Simulation summary

## VSn3S7Se (space group P3m1)
DFT-LDA results
remark: another spin order may be lower
M_tot per f.u.: 1.05 μB

## Cu2Au4O3 (space group P4_2/nnm, tetragonal)
r2SCAN meta-GGA results
total magnetic moment per formula unit: 0.00 μB

## WOsPt (space group P2_1/m, monoclinic)
r2SCAN meta-GGA results
net moment: 0.00 μB/formula unit

## CaMg6Cu6 (space group Immm)
r2SCAN meta-GGA results
net moment: 0.00 μB/formula unit

## HgCoS2 (space group R3m, rhombohedral)
r2SCAN meta-GGA results
magnetic moment: 0.00 μB/formula unit

## Pb2Mn(BO3)2 (space group C2/m, monoclinic)
r2SCAN+U results
magnetic moment per formula unit: 0.00 μB

## SrZrSe3 (space group Pnma, orthorhombic)
r2SCANh results
total spin moment per formula unit: 0.00 μB

## WCrPt2 (space group Cmmm, orthorhombic)
r2SCAN meta-GGA results
remark: not the ground state
magnetic moment: 2.70 μB per formula unit

## ThTe2 (space group R-3m, rhombohedral)
HSE06+D3 results
total spin moment: 0.00 μB per formula unit

## VCl2I (space group Cmcm, orthorhombic)
HSE12 results
remark: another spin order may be lower
magnetic moment: 2.0 μB/formula unit

## La2MnGeO6 (space group Fm-3m, cubic)
r2SCAN+U results
magnetic moment: 0.00 μB per formula unit

## RbZr2(AsO4)3 (space group R-3c, rhombohedral)
r2SCAN meta-GGA results
M_tot per f.u.: 0.00 μB

## orthorhombic perovskite LaGaO3
r2SCAN0 results
total moment μ_tot: 0.00 μB per formula unit

## LiCuPa2S5 (space group Cmc2_1, orthorhombic)
r2SCAN meta-GGA results
total spin moment: 0.00 μB per formula unit

## CsB5O8 (space group Pnma)
HSE06 hybrid DFT results
magnetic moment: 0.00 μB/formula unit

## IrSiO4 (space group P2_1, monoclinic)
r2SCAN meta-GGA results
remark: the magnetic order is undecided
M_tot per f.u.: 0.11 μB

## AgZnCr4S8 (space group F-43m, cubic)
r2SCAN meta-GGA results
total magnetic moment per formula unit: 11.01 μB

## Na3Ba9Rh2 (space group P-3m1, trigonal)
r2SCAN meta-GGA results
total magnetic moment: 0.00 μB per formula unit

## Rb5LaBi4Te10 (space group C2/m, monoclinic)
r2SCAN+rVV10 results
total spin moment per formula unit: 0.00 μB

## Tb3ZrAs4 (space group Cmmm, orthorhombic)
HSE06 hybrid DFT results
remark: another spin order may be lower
magnetic moment: 18.03 μB/formula unit

## NaVCl3 (space group Pnma)
r2SCAN+U results
magnetic moment: 0.00 μB/formula unit

## CuFeI2Cl2 (space group C2, monoclinic)
r2SCAN+U+rVV10 results
magnetic moment: 0.00 μB/formula unit

## NiPt3Al4 (space group R3)
r2SCAN meta-GGA results
magnetic moment: 0.00 μB/formula unit

## Ni5Ge (space group Cmme, orthorhombic)
AM05 results
magnetic moment per formula unit: 0.03 μB